{"formula": "Ba-Cu-In-Bi compound Ba₄CuInBi₄", "sg": "Pnma, No. 62", "xc": "r2SCAN", "calculated density [g/cm^3]": 6.60, "energy above the lowest-energy combination of other phases [meV/atom]": 36, "atomization energy per atom [eV per atom]": 3.24}
{"formula": "BaAu2GeS4", "sg": "Pban", "xc": "r2SCAN", "calculated density [g/cm^3]": 5.72, "energy above the lowest-energy combination of other phases [meV/atom]": 32, "atomization energy per atom [eV per atom]": 3.93}
{"formula": "Ni₂InSbO₆", "sg": "R3, No. 146", "xc": "r2SCAN", "calculated density [g/cm^3]": 6.77, "atomization energy per atom [eV per atom]": 4.63}
{"formula": "a-Ge₂₆Sb₁₇Se₅₇", "xc": "r2SCAN+rVV10", "remark": "a learned potential made the glass", "mass density (ρ) [g/cm^3]": 4.813, "modulus of elasticity in tension [GPa]": 21.479, "average coordination number": 2.707, "bond length (mean) [Å]": 2.507, "energy of formation ΔEf [eV per atom]": -0.164}